First-principles data

Sc2Rh5B2 [Pbam]; r2SCAN meta-GGA; cell volume (Z = 2) 250.7 Å³
Ti-Mo-Ru-Co compound TiMoRuCo₃ [No. 160]; r2SCAN meta-GGA; cell volume (hexagonal axes, 18 atoms) 226.9 Å³
Ca₂PbSb₂ (calcium lead antimonide) [No. 71]; HSE06 hybrid DFT; cell volume (10 atoms) 303.6 Å³
HoAlO3 [Pnma]; r2SCAN meta-GGA; cell volume (20 atoms) 201.2 Å³
CdHg₅S₄Te₂ [No. 156]; DFT (PBEsol); cell volume 337.0 Å³; number of atoms in the cell 12
cubic antiperovskite Sr₃SnO; MACE-MPA-0 (machine-learned potential); cell volume (Z = 1) 137.4 Å³; volume per atom 27.49 Å³
Fe-Co-Pd compound Fe₄CoPd [No. 6]; DFT (PBEsol); cell volume 70.93 Å³; number of atoms in the cell 6